First-principles data

## Nb₅GaB₂ (I4/mcm)
r²SCAN results
conventional cell volume (Z = 4): 464.3 Å³
volume per atom: 14.51 Å³